First-principles data

formula; space group; theory; result
AgAu3Zn2; Cmmm, No. 65; DFT (r2SCAN); "electrons per atom (filled shells, Ag 4d) 9.9; band centre from the Fermi level (filled shells, Ag 4d) -4.74 eV; electrons per atom (filled shells, Au 5d) 9.8; band centre from the Fermi level (filled shells, Au 5d) -4.82 eV; electrons per atom (filled shells, Zn 3d) 10; band centre from the Fermi level (filled shells, Zn 3d) -7.79 eV"
CrTaTe4; C2/m, No. 12; r²SCAN+rVV10; "electrons per atom (filled shells, Te 5p) 4.3; band centre from the Fermi level (filled shells, Te 5p) -3.02 eV"
Y3FeC3; Cmcm, No. 63; DFT (r2SCAN); "electrons per atom (filled shells, Y 4d) 1.9; electrons per atom (filled shells, Fe 3d) 6.6; band centre from the Fermi level (filled shells, Fe 3d) -3.25 eV; electrons per atom (filled shells, C 2p) 3.3; band centre from the Fermi level (filled shells, C 2p) -2.75 eV"
CeCuGa3; I4mm, No. 107; DFT (r2SCAN); "electrons per atom (filled shells, Ga 4s) 1.1; band centre from the Fermi level (filled shells, Ga 4s) -6.47 eV; electrons per atom (filled shells, Ga 4p) 2.1; band centre from the Fermi level (filled shells, Ga 4p) -3.15 eV"